DFT results

[MACE-MPA-0 (machine-learned potential)] Cd5Hg3Se4Te4 [R3m]: C44 = 10.94 GPa, Poisson's ratio ν_H in the Hill approximation = 0.339, longitudinal wave velocity of the polycrystalline aggregate = 2.950 km s⁻¹, v_t (polycrystal) = 1.455 km s⁻¹, θ_D^el = 150.4 K
[PBEsol] CsFe2Sb2 [I4/mmm]: C44 = 27.57 GPa, max. atomic spin moment m_s = 2.018 μB
[PET-OMat-S (machine-learned potential)] SrMnCoP2 [I-4m2]: C44 = 42.90 GPa, Poisson's ratio ν_H in the Hill approximation = 0.231, longitudinal wave velocity of the polycrystalline aggregate = 5.164 km s⁻¹, v_t (polycrystal) = 3.055 km s⁻¹, θ_D^el = 393.0 K
[PET-OMAD-S (machine-learned potential)] La2PtAs2 [P63/mmc]: C44 = 42.01 GPa, Poisson's ratio ν_H in the Hill approximation = 0.340, longitudinal wave velocity of the polycrystalline aggregate = 3.912 km s⁻¹, v_t (polycrystal) = 1.925 km s⁻¹, θ_D^el = 221.4 K
[PBEsol] IrGe2 [Fm-3m]: C44 = 28.47 GPa, Poisson's ratio ν_H in the Hill approximation = 0.423, longitudinal wave velocity of the polycrystalline aggregate = 4.219 km s⁻¹, v_t (polycrystal) = 1.544 km s⁻¹, θ_D^el = 202.4 K
[r2SCAN] MgPtIn [F-43m]: C44 = 23.06 GPa, Poisson's ratio ν_H in the Hill approximation = 0.381, longitudinal wave velocity of the polycrystalline aggregate = 3.790 km s⁻¹, v_t (polycrystal) = 1.662 km s⁻¹, θ_D^el = 202.5 K
[MACE-MPA-0 (machine-learned potential)] Fe13CoIr2 [P4/mmm]: C44 = 126.0 GPa, Poisson's ratio ν_H in the Hill approximation = 0.309, longitudinal wave velocity of the polycrystalline aggregate = 5.725 km s⁻¹, v_t (polycrystal) = 3.007 km s⁻¹, θ_D^el = 433.5 K
[EAM (force field)] CoPt2Cu [P4/mmm]: C44 = 89.61 GPa, Poisson's ratio ν_H in the Hill approximation = 0.372, longitudinal wave velocity of the polycrystalline aggregate = 4.210 km s⁻¹, v_t (polycrystal) = 1.898 km s⁻¹, θ_D^el = 272.1 K
[MACE-MPA-0 (machine-learned potential)] Ru4PtAl5 [P4/mmm]: C44 = 107.1 GPa, Poisson's ratio ν_H in the Hill approximation = 0.267, longitudinal wave velocity of the polycrystalline aggregate = 6.264 km s⁻¹, v_t (polycrystal) = 3.534 km s⁻¹, θ_D^el = 488.8 K
[PET-MAD-S 1.6 (machine-learned potential)] In2Al5P7 [R3m]: C44 = 35.71 GPa, Poisson's ratio ν_H in the Hill approximation = 0.271, Vickers hardness H_V from an empirical formula = 6.123 GPa, longitudinal wave velocity of the polycrystalline aggregate = 6.406 km s⁻¹, v_t (polycrystal) = 3.592 km s⁻¹, θ_D^el = 425.1 K
[PET-OMat-S (machine-learned potential)] GaGe2Bi [I-42d]: C44 = 31.78 GPa, Poisson's ratio ν_H in the Hill approximation = 0.252, longitudinal wave velocity of the polycrystalline aggregate = 3.471 km s⁻¹, v_t (polycrystal) = 2.000 km s⁻¹, θ_D^el = 215.7 K
[SevenNet-0 (machine-learned potential)] Co3Al2Si [P4/mmm]: C44 = 111.3 GPa, Poisson's ratio ν_H in the Hill approximation = 0.334, longitudinal wave velocity of the polycrystalline aggregate = 6.785 km s⁻¹, v_t (polycrystal) = 3.390 km s⁻¹, θ_D^el = 505.1 K